Calculated properties

We ran DFT (r2SCAN) on a tetragonal HfCuSi₂(100) slab (space group P4/nmm) (outermost layer HfCuSi₂, subsurface HfCuSi₂) and found that its work function is 4.5 eV. We ran DFT (r2SCAN) on hexagonal Y₃Mg₃Au₂Zn (space group P6̄2m) (remark: metallic, and in good metals electrons carry most of the heat) and found that its bulk over shear modulus is 2.46, its longitudinal sound speed is 4.09 km/s, its transverse sound speed is 2.10 km/s, its mean sound speed is 2.35 km/s, its Debye temperature is 248 K and its minimum lattice thermal conductivity is 0.58 W/(m K).